Computed values

| Formula | Space group | Method | Remark | Result |
|---|---|---|---|---|
| Cl6Cs2InK | Fm-3m | r²SCAN+rVV10 | - | hull distance 0.0 meV/atom; cohesive energy 3.36 eV/atom; density 3.28 g/cm³ |
| BaCa2N4W | Pbca | r2SCAN | - | hull distance 0.0 meV/atom; cohesive energy 5.41 eV/atom; density 5.44 g/cm³; formation energy with SOC -1.243 eV/atom |
| CoO3Rb2 | Cmce | r²SCAN+U | - | hull distance 0.0 meV/atom; density 4.06 g/cm³ |
| CuGeLa3S7 | P63 | r2SCAN | - | hull distance 0.0 meV/atom; cohesive energy 5.16 eV/atom; density 4.69 g/cm³ |
| SrAgCdF6 | C2 | r2SCAN | - | hull distance 98 meV/atom; cohesive energy 3.82 eV/atom; density 4.68 g/cm³ |
| AcCeRb2Se4 | P2/m | r²SCAN+rVV10 | - | hull distance 6 meV/atom; cohesive energy 4.63 eV/atom; density 5.15 g/cm³; formation energy with SOC -2.047 eV/atom |
| ZrTiBr6 | P-1 | r²SCAN+U+rVV10 | - | hull distance 0.0 meV/atom; density 4.20 g/cm³ |
| B5CoNdO10 | P21/c | r²SCAN+U | 4f levels left out | hull distance 0.0 meV/atom; density 4.43 g/cm³; net magnetic moment excluding 4f moments 3 μB per formula unit |
| TiCrFeAl | F-43m | r2SCAN | - | hull distance 4 meV/atom; cohesive energy 4.38 eV/atom; density 5.71 g/cm³ |
| N9Si3Y5 | Cmce | r2SCAN | - | hull distance 75 meV/atom; cohesive energy 6.20 eV/atom; density 5.06 g/cm³ |
| Cs2Se3 | Cmc21 | r²SCAN+rVV10 | - | hull distance 0.0 meV/atom; cohesive energy 2.95 eV/atom; density 4.51 g/cm³ |
| AsNaO6Os | C2 | r2SCAN | - | hull distance 50 meV/atom; cohesive energy 4.56 eV/atom; density 5.72 g/cm³; formation energy with SOC -1.330 eV/atom |
| C12H11N2O8V | P21/m | r²SCAN+rVV10 | - | hull distance 186 meV/atom; cohesive energy 5.21 eV/atom; density 1.81 g/cm³ |
| BaBiLiS3 | P21/m | r²SCAN+rVV10 | - | hull distance 25 meV/atom; cohesive energy 4.01 eV/atom; density 4.90 g/cm³; formation energy with SOC -1.344 eV/atom |
| C7H8N2O4S | P-1 | r²SCAN+rVV10 | - | hull distance 376 meV/atom; cohesive energy 4.65 eV/atom; density 1.72 g/cm³ |
| O8Rb3Ta | I-42m | r2SCAN | - | hull distance 96 meV/atom; cohesive energy 4.31 eV/atom; density 4.67 g/cm³; formation energy with SOC -1.562 eV/atom |